First-principles data

Pb3Sn5 [C222] by r2SCAN meta-GGA -> volume of the unit cell 469.0 Å³, number of formula units Z 2, volume per atom 29.32 Å³
AgZnGa3 [Cmcm] by r2SCAN meta-GGA -> cell volume V 353.6 Å³, number of atoms in the cell 20
Ba2ZnUO6 [Fm-3m] by r2SCAN meta-GGA -> unit-cell volume (Z = 4) 592.4 Å³, volume per atom 14.81 Å³
MgAg2ZrSe4 [I-42m] by HSE06 hybrid DFT -> unit-cell volume (16 atoms) 442.9 Å³, volume per atom 27.68 Å³
ZrCoZn [Imma] by r2SCAN meta-GGA -> unit cell volume (Z = 4) 177.1 Å³
LiGaS2 [Amm2] by r2SCAN meta-GGA -> unit cell volume 153.4 Å³, number of formula units Z 2
C5H4AgN5O4 [P21/c] by r2SCAN+rVV10 -> unit cell volume (Z = 4) 799.5 Å³
Sr2Cu3O5 [Immm] by DFT (PBEsol) -> volume of the conventional unit cell (20 atoms) 245.0 Å³
NiN [F-43m] by DFT (PBEsol) -> conventional cell volume (8 atoms) 77.56 Å³, volume per atom 9.696 Å³
delta′-NbN [P63/mmc] by PET-OMat-S (machine-learned potential) -> unit cell volume (4 atoms) 44.53 Å³
TiW2O7 [Pbam] by r2SCAN+U+rVV10 -> volume of the unit cell 238.2 Å³, number of atoms in the cell 20
Fe6GaGe [Fm-3m] by r2SCAN meta-GGA -> volume of the unit cell (Z = 4) 388.5 Å³
Nb2C [P-3m1] by rSCAN -> cell volume V 42.08 Å³, number of atoms in the cell 3
CsIrSe2 [R3m] by DFT (PBE) -> unit-cell volume (hexagonal axes) 313.3 Å³, number of atoms in the cell 12, volume per atom 26.11 Å³
B2 CoAl [Pm-3m] by SevenNet-0 (machine-learned potential) -> cell volume (Z = 1) 23.27 Å³
ThUPt2 [Pmmn] by r2SCAN meta-GGA -> cell volume 191.4 Å³, number of atoms in the cell 8